DFT results

Rb-Ga-Bi compound RbGa₂Bi₂ [I4/mmm] by r²SCAN+rVV10 => mean Bader basin volume (Rb) 31.2 Å³, mean Bader basin volume (Ga) 22.8 Å³, mean Bader basin volume (Bi) 43.6 Å³
ordered LaI₀.₅Br₂.₅ [Pm] by r²SCAN+rVV10 => mean Bader basin volume (La) 21.0 Å³, mean Bader basin volume (I) 42.4 Å³, mean Bader basin volume (Br) 33.2 Å³
Ti-Ta-Nb compound TiTa₃Nb₃ [P2₁/m] by DFT-r2SCAN => mean Bader basin volume (Ti) 11.8 Å³, mean Bader basin volume (Ta) 19.2 Å³, mean Bader basin volume (Nb) 18.6 Å³
Sc-Zr-Co compound ScZrCo₁₀ [Pmmm] by DFT-r2SCAN => mean Bader basin volume (Sc) 10.8 Å³, mean Bader basin volume (Zr) 13.9 Å³, mean Bader basin volume (Co) 13.1 Å³
lanthanum aluminum fluoride (LaAlF₆) [R-3m] by DFT-r2SCAN => mean Bader basin volume (La) 17.2 Å³, mean Bader basin volume (Al) 3.0 Å³, mean Bader basin volume (F) 12.0 Å³
danburite (CaSi₂B₂O₈) by DFT-r2SCAN => mean Bader basin volume (Ca) 12.4 Å³, mean Bader basin volume (Si) 2.7 Å³, mean Bader basin volume (B) 1.1 Å³, mean Bader basin volume (O) 14.5 Å³
cesium copper selenide (Cs₃Cu₈Se₆) [C2/m] by DFT-r2SCAN => mean Bader basin volume (Cs) 35.2 Å³, mean Bader basin volume (Cu) 13.5 Å³, mean Bader basin volume (Se) 28.2 Å³
HfZnAl [P63/mmc] by DFT-r2SCAN => mean Bader basin volume (Hf) 16.1 Å³, mean Bader basin volume (Zn) 20.5 Å³, mean Bader basin volume (Al) 14.1 Å³